First-principles data

Al2MgSr (Cmcm); DFT (r2SCAN); elastic constant (C11) 88.5 GPa; elastic constant (C12) 19.3 GPa; elastic constant (C13) 22.7 GPa; elastic constant (C22) 81.3 GPa; elastic constant (C23) 13.5 GPa; elastic constant (C33) 98.0 GPa